Calculated properties

monoclinic sodium metaphosphate (P2_1/c) | DFT (r2SCAN) | unit cell volume (Z = 8): 482.4 Å³
rhombohedral scandium gallium aluminum sulfide (ScGaAl2S6) (R3) | MACE-MPA-0 (machine-learned potential) | unit cell volume (hexagonal axes): 561.7 Å³ | number of atoms in the cell: 30
monoclinic intermetallic BaPd3Ag9 (C2/m) | DFT (r2SCAN) | unit cell volume: 493.7 Å³ | number of formula units Z: 2 | volume per atom: 18.99 Å³
Mn3Re2Cl14 (C2) | r²SCAN+rVV10 | unit cell volume: 863.0 Å³ | number of formula units Z: 2
Ba2AuP (Fm-3m) | MACE-MPA-0 (machine-learned potential) | unit cell volume (Z = 4): 502.1 Å³ | volume per atom: 31.38 Å³
orthorhombic yttrium bismuth antimonide (Y4Bi3Sb) (Cmmm) | r²SCAN+SOC | unit cell volume (16 atoms): 495.9 Å³ | volume per atom: 31.00 Å³
trigonal Zr6CN (P312) | DFT (r2SCAN) | unit cell volume: 149.9 Å³ | number of formula units Z: 1 | volume per atom: 18.74 Å³
Cs3NO4 (Pmmn) | DFT-PBE | unit cell volume: 342.2 Å³ | number of atoms in the cell: 16
MgZnSSe (P2/m) | PET-OMat-S (machine-learned potential) | unit cell volume: 150.0 Å³ | number of atoms in the cell: 8 | volume per atom: 18.75 Å³
orthorhombic intermetallic Li6Eu5Sn9 (Cmcm) | DFT (r2SCAN) | unit cell volume (Z = 4): 2082 Å³ | volume per atom: 26.03 Å³
tetragonal sodium thallium mercury fluoride (NaTlHgF6) (P4_2nm) | DFT (r2SCAN) | unit cell volume: 282.4 Å³ | number of formula units Z: 2
rutile-type zirconium oxide | r²SCAN+rVV10 | unit cell volume: 76.68 Å³ | number of formula units Z: 2